We ran HSE06 on Ba3BiO in Pm-3m (+2% (111) biaxial strain, out-of-plane dimension fixed) and found that its D(E) averaged from about 0.2 eV below to about 0.2 eV above E_F is 0.507 states/eV per atom. We ran r2SCAN on MoRu5 in Cmmm (+2% (001) biaxial strain) and found that its D(E) averaged from about 0.2 eV below to about 0.2 eV above E_F is 1.051 states/eV per atom, its strain-induced change in total energy is 14.44 meV per atom and its mean biaxial stress (tension positive) is 8.408 GPa. When Zn3Ag in Cmmm is calculated with rev-vdW-DF2, the D(E) averaged from about 0.2 eV below to about 0.2 eV above E_F is 0.259 states/eV per atom and the average electron speed at the Fermi level is 10.79 10⁵ m/s. When Pt3Rh in Pm-3m is calculated with r2SCAN, the D(E) averaged from about 0.2 eV below to about 0.2 eV above E_F is 1.743 states/eV per atom, the Drude ħω_p (rms average over x, y and z) is 8.164 eV and the bulk resistivity × MFP, directional mean is 3.724 10⁻¹⁶ Ω m². When MnPt4Zn3 in Pmmm is calculated with PBEsol, the D(E) averaged from about 0.2 eV below to about 0.2 eV above E_F is 0.280 states/eV per atom, the near-E_F spin polarization is -5.71 % and the max. atomic spin moment m_s is 3.839 Bohr magnetons. When the (11-20) face of Ca3La2 in R-3m (7.5 Å thick film) is calculated with PBEsol, the D(E) averaged from about 0.2 eV below to about 0.2 eV above E_F is 1.506 states/eV per atom. We ran r2SCAN on ScTa2In3 in Cmmm and found that its D(E) averaged from about 0.2 eV below to about 0.2 eV above E_F is 0.531 states/eV per atom. When CoPtCu4 in P-3m1 is calculated with HSE06, the D(E) averaged from about 0.2 eV below to about 0.2 eV above E_F is 0.296 states/eV per atom, the near-E_F spin polarization is -19.36 % and the max. atomic spin moment m_s is 2.150 Bohr magnetons. We ran N12 on Sc3Zr2N4 in R-3m and found that its D(E) averaged from about 0.2 eV below to about 0.2 eV above E_F is 0.337 states/eV per atom. We ran PBEsol on Pd5Ag in C2/m and found that its D(E) averaged from about 0.2 eV below to about 0.2 eV above E_F is 1.693 states/eV per atom. When CaAu5Si2 in Immm is calculated with LDA, the D(E) averaged from about 0.2 eV below to about 0.2 eV above E_F is 0.315 states/eV per atom. When V5AuC2 in Immm is calculated with PBEsol, the D(E) averaged from about 0.2 eV below to about 0.2 eV above E_F is 0.731 states/eV per atom. We ran HSE06 on Mo4WAl in C2/m and found that its D(E) averaged from about 0.2 eV below to about 0.2 eV above E_F is 0.379 states/eV per atom. We ran r2SCAN on the (10-11) face of MoPd4 in R-3m (9.5 Å thick film) (remark: doubtful) and found that its D(E) averaged from about 0.2 eV below to about 0.2 eV above E_F is 1.250 states/eV per atom. When Ti5Pd in Cmmm (+3% [100] uniaxial strain) is calculated with BEEF-vdW, the D(E) averaged from about 0.2 eV below to about 0.2 eV above E_F is 1.548 states/eV per atom, the strain-induced change in total energy is 1.798 meV per atom and the uniaxial stress (tension positive) is 1.689 GPa. We ran PBEsol on NbNi2 in P6/mmm and found that its D(E) averaged from about 0.2 eV below to about 0.2 eV above E_F is 1.415 states/eV per atom, its average electron speed at the Fermi level is 3.090 10⁵ m/s, its VRH shear modulus G is 45.67 GPa, its Young's modulus (Voigt–Reuss–Hill average) is 128.1 GPa, its elastic modulus C11 is 318.2 GPa and its elastic modulus C12 is 224.9 GPa.